First-principles data

formula  space group  system  functional  remark  result
Ag6CuF12  No. 2  -  r2SCAN+U  -  E_hull 21 meV per atom; volumetric mass density 5.78 g/cc
Co(H2PO4)2·2H2O  No. 14  -  r2SCAN+U+rVV10  -  n(Co 3d) per atom summed over filled states 7.2; DOS-weighted average of E − E_VBM over occupied Co 3d states -2.02 eV; n(H 1s) per atom summed over filled states 0.4; DOS-weighted average of E − E_VBM over occupied H 1s states -7.87 eV; n(P 3p) per atom summed over filled states 1.1; DOS-weighted average of E − E_VBM over occupied P 3p states -6.11 eV
Ta5Hg  No. 123  -  PBEsol  -  lowest zone-center optical phonon frequency (negative if imaginary) 40.70 cm⁻¹
Ca3Mn2Si3O12  No. 88  600 K  r2SCAN+U  -  third- to second-order force ratio F_3/F_2 in percent at classical thermal displacements 20; 100 × τ_4ph⁻¹/τ_total⁻¹ for heat-carrying modes 9; percentage of lattice thermal conductivity from wave-like tunnelling 60
Na3Ba3Sb2Bi  No. 189  -  SCAN  -  theoretical energy gap 1.02 eV
PdSb2 deposited on AlSb(110)  -  -  r2SCAN with HSE06 band edges  this method failed its lab check  electron injection barrier 0.99 eV; hole injection barrier 0.58 eV
KNa2TlF6  No. 146  -  r2SCAN  -  density of states effective mass for electrons 0.89 m0; effective DOS N_c (T = 300 K) 2.1e+19 cm⁻³; hole effective mass 40 m0; valence band DOS mass 31 m0; N_v at 300 K 4.3e+21 cm⁻³; energy offset between the first and second valence bands 0.00 eV
Ni0.746Co0.254  No. 225  random solid solution  r2SCAN  -  ΔE_f 0.00 eV atom⁻¹
C4HBr2NO2  P21/c  -  r2SCAN+rVV10  -  elastic stiffness C46 6.7 GPa
KBiHgBr6  No. 149  -  r2SCAN+rVV10  -  density of states effective mass for electrons 0.67 m0; effective DOS N_c (T = 300 K) 1.4e+19 cm⁻³; splitting between the lowest and second-lowest conduction bands 1.25 eV; hole effective mass 4.8 m0; valence band DOS mass 9.1 m0; N_v at 300 K 6.8e+20 cm⁻³
CaZn2(O2)(PO4)2  No. 15  -  r2SCAN  -  n(Zn 3d) per atom summed over filled states 9.9; DOS-weighted average of E − E_VBM over occupied Zn 3d states -3.91 eV; n(P 3p) per atom summed over filled states 1.0; DOS-weighted average of E − E_VBM over occupied P 3p states -4.86 eV; n(O 2p) per atom summed over filled states 4.9; DOS-weighted average of E − E_VBM over occupied O 2p states -3.09 eV
SrMgAg  P-62m  -  r2SCAN  -  maximum ρλ over the transport axes 20.2 ×10⁻¹⁶ Ω m²
Ca2CrF8  No. 2  -  r2SCAN+U  -  average Bader charge of Ca 1.71 e; average Bader charge of Cr 2.35 e; average Bader charge of F -0.72 e
Ca2Ga2O5  No. 46  -  r2SCAN  -  magnetic moment 0.00 μ_B/atom
defect spinel Zn2Ti3O8  -  -  r2SCAN  -  energy offset between the first and second valence bands 0.00 eV
InTa4Te6Se2  No. 44  -  HSE06  -  theoretical lowest direct bandgap 0.75 eV